Computed values

Within PET-OMAD-S (machine-learned potential), Ga2Al2As3Bi (R3m) is found to have a unit cell volume (hexagonal axes, Z = 3) of 594.0 Å³ and a volume per atom of 24.75 Å³.
zirconium monotelluride (P4/nmm) was studied in optB88-vdW, where its unit cell volume equals 106.2 Å³ and its number of atoms in the cell equals 4.
AuAlCr4S8 (gold aluminum chromium sulfide) (F-43m) was studied in DFT (PBE), where its unit cell volume equals 1027 Å³ and its number of formula units Z equals 4.
HfPtGe (Pnma) was studied in DFT (r2SCAN), where its cell volume (Z = 4) equals 201.5 Å³.
Within rVV10, TiSnS2Se2 (Pm) is found to have a conventional cell volume of 143.3 Å³, a number of formula units Z of 1 and a volume per atom of 23.88 Å³.
AuCu3-type YIn3 (Pm-3m) was studied in DFT (PBEsol), where its volume of the unit cell (Z = 1) equals 95.22 Å³.
Within DFT (r2SCAN), intermetallic Fe15Co (Pm-3m) is found to have a volume of the unit cell of 186.1 Å³, a number of formula units Z of 1 and a volume per atom of 11.63 Å³.
Within DFT (PBEsol), ordered Y3Ag2Al0.5Ga0.5 (C2/m) is found to have a unit cell volume (24 atoms) of 549.6 Å³.
Within PET-OMAD-S (machine-learned potential), ordered Mg0.4Hg0.2Zn0.4Te (R3m) is found to have a unit cell volume (hexagonal axes, 30 atoms) of 941.7 Å³ and a volume per atom of 31.39 Å³.
Within DFT-LDA, TlPS3 (Immm) (remark: doubtful: it relaxed to a cell whose proportions differ from the given one's by over 8%) is found to have a unit cell volume (20 atoms) of 438.3 Å³ and a volume per atom of 21.91 Å³.
CuBe2GaSe4 (I-42m) was studied in DFT (r2SCAN), where its unit-cell volume (16 atoms) equals 310.6 Å³.
Within PET-OMat-S (machine-learned potential), Ga4Sb3P (P-43m) is found to have a unit cell volume of 220.6 Å³ and a number of formula units Z of 1.
Within r²SCAN+SOC, intermetallic W5NbAl2 (P-4m2) is found to have a unit-cell volume (8 atoms) of 125.2 Å³ and a volume per atom of 15.65 Å³.
barium digermanide (P6/mmm) was studied in HISS+SOC, where its unit cell volume (Z = 1) equals 83.75 Å³.
Within DFT-LDA, Pb3SSe2 (Immm) is found to have a conventional cell volume (12 atoms) of 314.2 Å³.
Cr2Co5Ni (I4/mmm) was studied in DFT (r2SCAN) (remark: doubtful), where its cell volume V equals 182.1 Å³ and its number of formula units Z equals 2.